We ran PBEsol on Ga4CO4 (I-4) and found that its volume of the conventional unit cell (18 atoms) is 233.3 Å³.
We ran r2SCAN+rVV10 on 2H-tungsten diselenide and found that its volume of the conventional unit cell is 124.0 Å³ and its number of atoms in the cell is 6.
We ran PET-OMat-S (machine-learned potential) on In2AlAs2Sb (Cm) and found that its unit cell volume (12 atoms) is 354.0 Å³ and its volume per atom is 29.50 Å³.
When AgGa (Pm-3m) is calculated with rev-vdW-DF2, the unit cell volume (2 atoms) is 35.19 Å³ and the volume per atom is 17.59 Å³.
We ran HSE06 on Mg2Al3GaO8 (Cm) and found that its unit-cell volume (28 atoms) is 243.8 Å³ and its volume per atom is 8.706 Å³.
When Re2P (Pnma) is calculated with rev-vdW-DF2, the volume of the conventional unit cell (12 atoms) is 165.0 Å³ and the volume per atom is 13.75 Å³.
We ran r2SCAN on ScInS3 (Fddd) and found that its volume of the unit cell (80 atoms) is 1794 Å³.
When Fr2LiAsS4 (Cmc2_1) is calculated with r2SCAN+rVV10, the unit cell volume is 976.6 Å³ and the number of formula units Z is 4.
We ran RPBE on FeIr3Ni2 (P3m1) and found that its volume of the unit cell (Z = 1) is 78.52 Å³.
When HfNbPt2Ge2 (Pmn2_1) is calculated with MACE-MPA-0 (machine-learned potential), the volume of the unit cell (12 atoms) is 197.8 Å³ and the volume per atom is 16.48 Å³.
We ran r2SCAN+rVV10 on Au2SnBi (Pmmn) and found that its cell volume (Z = 2) is 191.2 Å³ and its volume per atom is 23.90 Å³.
When HgSbO3 (C2/m) is calculated with HSE06, the unit cell volume (20 atoms) is 366.8 Å³.
When NaAgAl2S4 (I-4) is calculated with r2SCAN+rVV10, the cell volume V (16 atoms) is 346.3 Å³ and the volume per atom is 21.65 Å³.
We ran r2SCAN on Ti3Pd7 (C2/m) and found that its unit cell volume (Z = 2) is 298.4 Å³.
We ran HSE06 on Rb2NaHgF6 (Fm-3m) and found that its volume of the conventional unit cell (40 atoms) is 697.6 Å³.
We ran r2SCAN on Ba3ZnAs2O (P4/mmm) and found that its unit cell volume (7 atoms) is 233.0 Å³.
We ran LDA on RuNi (R-3m) and found that its volume of the conventional unit cell (hexagonal axes) is 70.70 Å³ and its number of atoms in the cell is 6.
We ran r2SCAN on Sc3TaN4 (Pm-3m) and found that its volume of the unit cell (8 atoms) is 87.68 Å³ and its volume per atom is 10.96 Å³.
When Pt3Ag4 (C2/m) is calculated with r2SCAN, the volume of the unit cell (Z = 2) is 227.9 Å³.
We ran BLYP on NaBiPb2O6 (P4mm) and found that its cell volume V (Z = 1) is 178.5 Å³.
When Al3SbTe3 (Pc) is calculated with r2SCAN+rVV10, the volume of the unit cell is 435.0 Å³, the number of formula units Z is 2 and the volume per atom is 31.07 Å³.
We ran r2SCAN+U on Cr8TiMo7F48 (R-3) and found that its volume of the conventional unit cell (hexagonal axes, 192 atoms) is 2461 Å³ and its volume per atom is 12.82 Å³.
When Zn2GaO2N (Cmc2_1) is calculated with r2SCAN+rVV10, the unit-cell volume is 279.6 Å³ and the number of formula units Z is 4.
We ran PBE on Heusler ScCu2In (Fm-3m) and found that its cell volume (Z = 4) is 265.3 Å³ and its volume per atom is 16.58 Å³.
When Hg2Zn2S3Se (P3m1) is calculated with PBEsol, the unit-cell volume is 184.6 Å³ and the number of atoms in the cell is 8.
When Cs2Pb2Cl3Br3 (P-4m2) is calculated with PBE, the unit-cell volume is 405.6 Å³ and the number of formula units Z is 1.
We ran r2SCAN on SrMgIn3 (I-4m2) and found that its unit-cell volume (Z = 2) is 279.5 Å³.
When FeTa4S8 (P6_3/mmc) is calculated with r2SCAN, the cell volume V is 472.2 Å³ and the number of formula units Z is 2.
When In5P3As2 (R3m) is calculated with PBEsol, the unit cell volume (hexagonal axes) is 795.2 Å³ and the number of formula units Z is 3.
When CoCuAl2 (P2/m) is calculated with PBE, the volume of the conventional unit cell (Z = 1) is 51.49 Å³ and the volume per atom is 12.87 Å³.
When W2NiRhB2 (Pmn21) is calculated with r2SCAN, the cell volume V (Z = 2) is 131.3 Å³.
We ran PET-OMat-S (machine-learned potential) on 4H-silicon and found that its volume of the conventional unit cell is 163.4 Å³ and its number of atoms in the cell is 8.